{"compound": "Sr4Bi2O", "space_group": "I4/mmm", "system": "holes", "method": "HSE06 with spin–orbit coupling", "S (300 K, doping 1e+18 cm⁻³) [μV/K]": 368, "S (300 K, doping 1e+19 cm⁻³) [μV/K]": 196, "S (300 K, doping 1e+20 cm⁻³) [μV/K]": 78}
{"compound": "Sr2MgRh4Ge3", "space_group": "P-4m2", "method": "r²SCAN", "450 nm reflectance [%]": 56, "550 nm reflectance [%]": 52, "633 nm reflectance [%]": 57, "650 nm reflectance [%]": 57}
{"compound": "RbHg2In4", "space_group": "Cmmm", "method": "r2SCAN+rVV10, with independent particles", "193 nm k value of the film": 1.34, "film refractive index at 193 nm": 0.31, "film thickness required to reach an optical density of 3 at 193 nm [nm]": 91}
{"compound": "Pnma Sr2Sn(100) on R-3m Sr3P2O8(01-15)", "method": "r2SCAN+rVV10 with HSE06 band edges", "valence band offset (Sr2Sn relative to Sr3P2O8) [eV]": 5.14, "conduction band offset (Sr2Sn relative to Sr3P2O8) [eV]": -1.87}
{"compound": "Cu4ZnAl3", "space_group": "Pmma", "method": "r²SCAN", "ΔEf [eV atom⁻¹]": -0.19}
{"compound": "NiSc2B4O10", "space_group": "P21/c", "method": "r2SCAN+U", "energy separation between the spin-up and spin-down valence band maxima [eV]": 0.64, "spin splitting between the conduction band edges [eV]": 0.26}
{"compound": "monoclinic Ba2ZnO3 (001) grown on cubic NiO (100)", "method": "r2SCAN+rVV10 with HSE06 band edges", "valence band offset (Ba2ZnO3 relative to NiO) [eV]": -0.26, "conduction band offset (Ba2ZnO3 relative to NiO) [eV]": -0.41}
{"compound": "rhombohedral sodium azide", "method": "r2SCAN+D3(BJ)", "remark": "doubtful: it includes the strain energy of another functional's geometry", "ΔEf [eV atom⁻¹]": -0.16, "measured": "formation enthalpy = 22 kJ/mol (298 K)"}
{"compound": "Zr3Mn8In", "space_group": "P3m1", "method": "r²SCAN", "n(Zr 4d) per atom summed over filled states": 3.3, "Zr 4d-band center vs. EF (occupied states) [eV]": -1.77, "n(Mn 3d) per atom summed over filled states": 5.6, "Mn 3d-band center vs. EF (occupied states) [eV]": -2.90, "n(In 5s) per atom summed over filled states": 1.3, "In 5s-band center vs. EF (occupied states) [eV]": -6.32}
{"compound": "Ti5MnIr4", "space_group": "P4/mmm", "method": "r²SCAN", "450 nm reflectance [%]": 54, "550 nm reflectance [%]": 56, "633 nm reflectance [%]": 55, "650 nm reflectance [%]": 54}
{"compound": "tetragonal AgAlTe2 (110) grown on cubic PbSe (110)", "method": "r2SCAN+rVV10 with HSE06 band edges", "valence band offset (AgAlTe2 relative to PbSe) [eV]": -0.21}
{"compound": "Mg5Rh3", "space_group": "Cmmm", "method": "r²SCAN", "mean Bader charge on magnesium atoms [e]": 1.52, "mean Bader charge on rhodium atoms [e]": -2.54}
{"compound": "CaLa4Sb5", "space_group": "Immm", "method": "r2SCAN+rVV10", "Fermi-level DOS projected onto Ca 3d orbitals (per eV per Ca atom)": 0.20, "Fermi-level DOS projected onto La 5d orbitals (per eV per La atom)": 0.18, "Fermi-level DOS projected onto La 4f orbitals (per eV per La atom)": 0.097, "Fermi-level DOS projected onto Sb 5s orbitals (per eV per Sb atom)": 0.003, "Fermi-level DOS projected onto Sb 5p orbitals (per eV per Sb atom)": 0.68}
{"compound": "W2GeSi3", "space_group": "P4/mmm", "method": "HSE", "softest optical mode frequency at q = 0 (negative if unstable) [1/cm]": 136.7}
{"compound": "Rb2Sb3Te6(021)", "space_group": "C2/m", "method": "r2SCAN+rVV10", "E_surf [J/m^2]": 0.24}
{"compound": "Ba3OSeS", "space_group": "P21/m", "method": "r2SCAN+rVV10", "energy above the convex hull [meV per atom]": 104, "cohesive energy Ec [eV atom⁻¹]": 5.01, "density [g/cc]": 4.43}